DFT results

Q: What does DFT-r2SCAN give for CrMnGaN (P-3m1)?
A: The net magnetization is 0.00 μB/atom.

Task: estimate the r²SCAN+U result for Ni2WO6 (P3).
Answer: net magnetization 0.00 μB/atom

Q: What does r²SCANh give for Mg23Zn8SnS32 (P-42m)?
A: The net magnetization is 0.00 μB/atom.

Task: estimate the rVV10 result for Hf₄VS₈Te₂ (No. 156).
Answer: net magnetization 0.08 μB/atom

Task: estimate the DFT-r2SCAN result for Sb4Te2S (R-3m).
Answer: net magnetization 0.00 μB/atom

Task: estimate the r²SCAN+rVV10 result for Rb2UPu2Se6 (C2/m).
Answer: net magnetization 1.09 μB/atom

Task: estimate the r²SCAN+rVV10 result for LiZn₃InS₅ (No. 82).
Answer: net magnetization 0.00 μB/atom

Q: What does r²SCAN+rVV10 give for YScTe6 (Pmmn)?
A: The net magnetization is 0.00 μB/atom.

Q: What does DFT-HSE06 give for AsP₇ (No. 1)?
A: The net magnetization is 0.00 μB/atom.

Q: What does PBEsol+SOC give for LiLu₂RuO₆ (No. 14)?
A: The net magnetization is 0.30 μB/atom.

Q: What does DFT-HSE06 give for GdAlO₃ perovskite (No. 62) (remark: in its own antiferromagnetic order)?
A: The net magnetization is 0.00 μB/atom.

Task: estimate the DFT-r2SCAN result for CeRh₆Ge₄ (No. 187).
Answer: net magnetization 0.00 μB/atom

Task: estimate the DFT-r2SCAN result for LaUPt₂ (No. 59).
Answer: net magnetization 0.00 μB/atom

Q: What does DFT-r2SCAN give for Cr₂B₃ (No. 63)?
A: The net magnetization is 0.00 μB/atom.

Task: estimate the DFT-PBEsol result for magnetite (Fe3O4) (Fd-3m) (at 20 GPa) (remark: doubtful: the run may have ended in a false, metastable or unconverged electronic or spin state).
Answer: net magnetization 0.86 μB/atom
In the lab, Fe3O4 (spinel, Fd-3m) at ambient pressure shows a saturation moment per atom of 0.6 μB (from saturation magnetisation).

Q: What does r²SCAN+rVV10 give for Ba₈PtO₂ (No. 12)?
A: The net magnetization is 0.05 μB/atom.

Q: What does DFT-r2SCAN give for Ba3CaRu2O9 (P63/mmc)?
A: The net magnetization is 0.00 μB/atom.

Q: What does DFT-r2SCAN give for K₂LiAg₃Sb₂S₈ (No. 81)?
A: The net magnetization is 0.00 μB/atom.

Task: estimate the r²SCAN+rVV10 result for CrW₃S₈ (No. 187).
Answer: net magnetization 0.00 μB/atom

Task: estimate the DFT-r2SCAN result for Zr₄CoRu₃ (No. 123).
Answer: net magnetization 0.16 μB/atom

Task: estimate the DFT-r2SCAN result for Pd3Pt12Cu (P4/mmm).
Answer: net magnetization 0.11 μB/atom

Q: What does r²SCAN+U give for MnTa2O6 (P42/mnm)?
A: The net magnetization is 0.00 μB/atom.

Task: estimate the DFT-r2SCAN result for UCoP2 (P4/nmm) (+3% uniaxial strain along [001], other dimensions held).
Answer: net magnetization 0.66 μB/atom

Q: What does r²SCAN+rVV10 give for Tl₂BaNbCl₈ (No. 10)?
A: The net magnetization is 0.00 μB/atom.